First-principles data

compound; space group; functional; result
SrNi2Fe(PO4)3; Imma; r²SCAN+U; "average vibrational frequency of the strontium atoms 121 cm^-1; average vibrational frequency of the nickel atoms 220 cm^-1; average vibrational frequency of the iron atoms 260 cm^-1; average vibrational frequency of the phosphorus atoms 639 cm^-1; average vibrational frequency of the oxygen atoms 519 cm^-1"
trigonal InGa3P3Sb; P3m1; DFT (PBEsol); formation energy from the elements -0.22 eV atom⁻¹